Simulation summary

According to r²SCAN with HSE06 band edges, a substitutional antimony impurity at the tin site in BeMgP4Sn2 in I-4, tetragonal (2b site (0, 0, 0.5)) has a free-to-bound emission linewidth at 300 K (hole capture in charge state 0) of 0.27 eV. At the r²SCAN with HSE06 band edges level, a substitutional nitrogen impurity at the sulfur site in ordered CuGaSe0.5S1.5 in C2, monoclinic (2b site (0, 0.24, 0.5)) (remark: further charges may be stable) shows a FWHM at 300 K of the luminescence from electron capture by a centre of charge 0 of 0.22 eV. At the HSE06 hybrid DFT level, a substitutional chromium impurity at the magnesium site in ordered Mg0.125Zn0.875Se in F-43m, cubic shows a FWHM at 300 K of the luminescence from electron capture by a centre of charge +1 of 0.32 eV. According to HSE06 hybrid DFT, a substitutional gold impurity at the zirconium site in polar orthorhombic O2Zr has a free-to-bound emission linewidth at 300 K (hole capture in charge state -2) of 0.71 eV. At the r²SCAN with HSE06 band edges level, O vacancy in Lu2Ge2O7 in P-1 (site 2i at 0.04 0.9 0.64) (remark: further charges may be stable) shows a free-to-bound emission linewidth at 300 K (hole capture in charge state 0) of 0.75 eV. At the r²SCAN with HSE06 band edges level, a substitutional nitrogen impurity at the oxygen site in Ruddlesden–Popper Ba3O7Sn2 (on the 8g position, fractional coordinates 0, 0.5, 0.1) shows a free-to-bound emission linewidth at 300 K (hole capture in charge state -1) of 0.56 eV. According to r²SCAN with HSE06 band edges, a nitrogen-on-sulfur antisite in N12P6SZn4 in I-43m, cubic has a FWHM at 300 K of the luminescence from electron capture by a centre of charge 0 of 0.80 eV. At the r²SCAN with HSE06 band edges level, a substitutional fluorine impurity at the oxygen site in ferroelectric LiNbO3 in R3c, rhombohedral (remark: further charges may be stable) shows a free-to-bound emission linewidth at 300 K (hole capture in charge state 0) of 0.64 eV. At the r²SCAN with HSE06 band edges level, C on N's site in YSi3N5 in P212121 (site 4a at 0.23 0.15 0.98) shows a FWHM at 300 K of the luminescence from electron capture by a centre of charge 0 of 0.71 eV. According to r²SCAN with HSE06 band edges, the oxygen self-interstitial in O3Rh2(II) has a FWHM at 300 K of the luminescence from electron capture by a centre of charge +2 of 0.20 eV. At the r²SCAN+rVV10 with HSE06 band edges level, the tellurium self-interstitial in CdTe3Zn2 in Cc, monoclinic shows a FWHM at 300 K of the luminescence from electron capture by a centre of charge +1 of 0.24 eV. According to r²SCAN with HSE06 band edges, an arsenic vacancy defect in Al2As2Ga2O9 in Pbam, orthorhombic (remark: further charges may be stable) has a FWHM at 300 K of the luminescence from electron capture by a centre of charge -2 of 0.77 eV. According to r²SCAN+rVV10 with HSE06 band edges, an indium-on-phosphorus antisite in zinc-blende InP has a FWHM at 300 K of the luminescence from electron capture by a centre of charge +1 of 0.28 eV. At the r²SCAN+rVV10 with HSE06 band edges level, a substitutional nickel impurity at the tellurium site in In2Se4Te in I4/m, tetragonal (remark: further charges may be stable) shows a free-to-bound emission linewidth at 300 K (hole capture in charge state -1) of 0.30 eV. At the r²SCAN with HSE06 band edges level, a substitutional nitrogen impurity at the oxygen site in double perovskite Ba2O6SbY shows a FWHM at 300 K of the luminescence from electron capture by a centre of charge 0 of 0.64 eV. According to DD-RSH-CAM, a substitutional lanthanum impurity at the silicon site in 4H-CSi (position 2a, x/a = 0, y/b = 0, z/c = 0) has a FWHM at 300 K of the luminescence from electron capture by a centre of charge 0 of 0.45 eV.